DFT results

melt-quenched amorphous Sb19Si12Se41Te28
functional: r2SCAN+rVV10
remark: a learned potential made the glass
specific mass: 4.80 g/cm³

amorphous Sn62In21Al17 oxide
functional: r2SCAN+rVV10
remark: a learned potential made the glass
gravimetric density: 6.271 g/cm³
elastic modulus (E): 131.942 GPa
cation coordination number (mean): 5.694
mean bond length ⟨d⟩: 2.056 angstrom
energy of formation from the elements: -1.979 eV per atom

tetragonal Sr2Zn3As2O2 in I4/mmm, #139
functional: r2SCAN
volumetric mass density: 5.81 g/cm³
decomposition energy ΔEd (compound minus competing phases): -4 meV atom⁻¹
atomisation energy per atom: 3.65 eV per atom

TiCu3 in Fm-3m
functional: r2SCAN
volumetric mass density: 7.858 g/cm³
average distance from each atom to its closest neighbor: 2.539 angstrom
lattice parameter along the a axis: 5.864 angstrom
avg. NN distance at the Cu site (12 neighbors): 2.670 angstrom

tetragonal Li4RuH5 in I4/m, #87
functional: r2SCAN
volumetric mass density: 2.81 g/cm³
decomposition energy ΔEd (compound minus competing phases): 19 meV atom⁻¹
atomisation energy per atom: 2.87 eV per atom
density of states at the Fermi level: 0.10 per eV per atom

tetragonal YCu4Si2 in P4_2/mnm, #136
functional: r2SCAN
volumetric mass density: 6.60 g/cm³
decomposition energy ΔEd (compound minus competing phases): 54 meV atom⁻¹
atomisation energy per atom: 4.55 eV per atom
density of states at the Fermi level: 0.32 per eV per atom

tetragonal Rb8Co3O8 in I-4, #82
functional: r2SCAN
volumetric mass density: 4.11 g/cm³
decomposition energy ΔEd (compound minus competing phases): 182 meV atom⁻¹
atomisation energy per atom: 3.48 eV per atom

Li2ReBr6 in R-3
functional: r2SCAN+rVV10
remark: not the ground state
volumetric mass density: 4.950 g/cm³
average distance from each atom to its closest neighbor: 2.561 angstrom
lattice parameter along the a axis: 6.553 angstrom
c-axis lattice parameter: 18.39 angstrom
average bond length from Br to its 3 closest atoms: 2.635 angstrom

cubic ZrCo3 in Pm-3m, #221
functional: PBEsol
volumetric mass density: 8.901 g/cm³
average distance from each atom to its closest neighbor: 2.605 angstrom
lattice parameter along the a axis: 3.684 angstrom
avg. NN distance at the Co site (12 neighbors): 2.605 angstrom

rhombohedral Ge4As3 in R-3m, #166
functional: optB86b-vdW
volumetric mass density: 6.01 g/cm³
decomposition energy ΔEd (compound minus competing phases): 96 meV atom⁻¹
density of states at the Fermi level: 0.26 per eV per atom

Ru8Ga in I4/mmm
functional: r2SCAN
volumetric mass density: 11.85 g/cm³
average distance from each atom to its closest neighbor: 2.598 angstrom
lattice parameter along the a axis: 8.065 angstrom
c-axis lattice parameter: 3.786 angstrom
avg. NN distance at the Ru site (12 neighbors): 2.679 angstrom

tetragonal Ni5Sn12 in P4/mmm, #123
functional: r2SCAN
volumetric mass density: 7.92 g/cm³
decomposition energy ΔEd (compound minus competing phases): 31 meV atom⁻¹
atomisation energy per atom: 3.76 eV per atom
density of states at the Fermi level: 0.38 per eV per atom

monoclinic Mg15NiSi16As32 in P2, #3
functional: r2SCAN
volumetric mass density: 3.66 g/cm³
decomposition energy ΔEd (compound minus competing phases): 20 meV atom⁻¹
atomisation energy per atom: 3.47 eV per atom

melt-quenched amorphous 88.9SnO2–11.1Al2O3 (mol%)
functional: r2SCAN+rVV10
remark: a learned potential made the glass
specific mass: 6.09 g/cm³

orthorhombic Ag2CuAsSe4 in Aem2, #39
functional: PBEsol
volumetric mass density: 5.906 g/cm³
average distance from each atom to its closest neighbor: 2.411 angstrom
lattice parameter along the a axis: 8.173 angstrom
cell length b: 8.817 angstrom
c-axis lattice parameter: 10.46 angstrom

orthorhombic Pt3Ge7Ru4O21 in Cmc2_1, #36, nonmagnetic calculation
functional: r2SCAN
volumetric mass density: 8.58 g/cm³
atomisation energy per atom: 4.93 eV per atom
density of states at the Fermi level: 0.111 per eV per atom

Zn5Se2Te3 in R3m
functional: r2SCAN
volumetric mass density: 5.499 g/cm³
average distance from each atom to its closest neighbor: 2.539 angstrom
lattice parameter along the a axis: 4.204 angstrom
c-axis lattice parameter: 51.35 angstrom
avg. NN distance at the Zn site (4 neighbors): 2.574 angstrom

CuAl3Se in R-3m
functional: PBEsol
volumetric mass density: 3.91 g/cm³
decomposition energy ΔEd (compound minus competing phases): 108 meV atom⁻¹
density of states at the Fermi level: 0.24 per eV per atom

monoclinic Ba6Gd2Os3O18 in C2/m, #12
functional: r2SCAN
volumetric mass density: 7.73 g/cm³
atomisation energy per atom: 5.84 eV per atom
density of states at the Fermi level: 0.214 per eV per atom

orthorhombic PtSiSb in Pbca, #61
functional: r2SCAN+rVV10
volumetric mass density: 9.88 g/cm³
decomposition energy ΔEd (compound minus competing phases): -24 meV atom⁻¹
atomisation energy per atom: 5.10 eV per atom

melt-quenched amorphous 38.9In2O3–61.1SnO2 (mol%)
functional: r2SCAN+rVV10
remark: a learned potential made the glass
gravimetric density: 6.706 g/cm³
elastic modulus (E): 120.242 GPa
cation coordination number (mean): 5.780
mean bond length ⟨d⟩: 2.118 angstrom
energy of formation from the elements: -1.779 eV per atom

melt-quenched amorphous 45.5Ta2O5–23.6Bi2O3–12.7Al2O3–18.2WO3 (mol%)
functional: r2SCAN+rVV10
remark: a learned potential made the glass
gravimetric density: 7.082 g/cm³
elastic modulus (E): 64.560 GPa
cation coordination number (mean): 5.380
mean bond length ⟨d⟩: 2.020 angstrom
energy of formation from the elements: -2.612 eV per atom

melt-quenched amorphous 94.2SiO2–5.8P2O5 (mol%)
functional: r2SCAN+rVV10
remark: a learned potential made the glass
specific mass: 2.31 g/cm³

tetragonal Ba6Bi3O2 in I4/mmm, #139
functional: r2SCAN+rVV10
volumetric mass density: 6.16 g/cm³
decomposition energy ΔEd (compound minus competing phases): 63 meV atom⁻¹
atomisation energy per atom: 4.18 eV per atom
density of states at the Fermi level: 0.54 per eV per atom